Simulation summary

According to DFT (PBEsol), α-Ti₂Be₁₇ has a mean linear thermal expansion at 300 K in the full quasi-harmonic approximation by PBEsol of 10.1 10⁻⁶/K and a share of the other modes' expansion at 300 K that stiffening modes cancel, by PBEsol of 0.0 %.
At the PBEsol, fully quasi-harmonic level, monoclinic AlNbO₄ shows a mean linear thermal expansion at 300 K in the full quasi-harmonic approximation by PBEsol of 3.6 10⁻⁶/K.
At the PBEsol, fully quasi-harmonic level, Nb4WSnC4 (P-6m2) shows a mean linear thermal expansion at 300 K in the full quasi-harmonic approximation by PBEsol of 5.6 10⁻⁶/K.
According to DFT (PBEsol), CaZrN2 (R-3m) has a mean linear thermal expansion at 300 K in the full quasi-harmonic approximation by PBEsol of 9.8 10⁻⁶/K and a share of the other modes' expansion at 300 K that stiffening modes cancel, by PBEsol of 0.0 %.
At the DFT (PBEsol) level, ScPdSn (P-62c) shows a mean linear thermal expansion at 300 K in the full quasi-harmonic approximation by PBEsol of 12.6 10⁻⁶/K and a share of the other modes' expansion at 300 K that stiffening modes cancel, by PBEsol of 0.0 %.
At the DFT (PBEsol) level, shandite (Ni₃Pb₂S₂) shows a mean linear thermal expansion at 300 K in the full quasi-harmonic approximation by PBEsol of 20.5 10⁻⁶/K, a share of the other modes' expansion at 300 K that stiffening modes cancel, by PBEsol of 0.0 % and a mismatch with 21 × 10⁻⁶/K of the mean linear thermal expansion at 300 K by PBEsol of 3.1 10⁻⁶/K.
According to DFT (PBEsol), ThOsBN (P4/nmm) has a mean linear thermal expansion at 300 K in the full quasi-harmonic approximation by PBEsol of 5.9 10⁻⁶/K, a share of the other modes' expansion at 300 K that stiffening modes cancel, by PBEsol of 0.0 % and an absolute value of the mean linear thermal expansion at 300 K by PBEsol of 5.7 10⁻⁶/K.
According to PBEsol, fully quasi-harmonic, SmRhP (No. 109) has a mean linear thermal expansion at 300 K in the full quasi-harmonic approximation by PBEsol of 8.2 10⁻⁶/K.